LaC2 (body-centred tetragonal, I4/mmm, Z = 2) was studied experimentally, and its unit cell volume equals 102.7 Å³.

NaNBa3 (hexagonal antiperovskite, P63/mmc, Z = 2) was studied experimentally, and its unit cell volume equals 430.8 Å³.